Computed values

In2SnGeN4 (I-42m)
functional: PBEsol
lowest optical phonon frequency at Γ (imaginary shown as negative): 77.18 1/cm

BiAsSe (C2/m), at 1 GPa
functional: rVV10
lowest optical phonon frequency at Γ (imaginary shown as negative): -35.05 1/cm

BaSrSnO4 (Cmcm)
functional: rigid-ion Morse (force field)
lowest optical phonon frequency at Γ (imaginary shown as negative): 79.62 1/cm

AlNiLa (C2/m)
functional: SevenNet-l3i5 (machine-learned potential)
lowest optical phonon frequency at Γ (imaginary shown as negative): 74.58 1/cm

Si13C (I-4m2)
functional: PBEsol
lowest optical phonon frequency at Γ (imaginary shown as negative): 82.29 1/cm

Sb3S2 (R-3m)
functional: PET-OMAD-S (machine-learned potential)
lowest optical phonon frequency at Γ (imaginary shown as negative): 39.93 1/cm

TiNi2Pb (Fm-3m)
functional: optB88-vdW
lowest optical phonon frequency at Γ (imaginary shown as negative): 105.7 1/cm

Mg3BN3 (P4/mmm)
functional: SOGGA11
lowest optical phonon frequency at Γ (imaginary shown as negative): 142.3 1/cm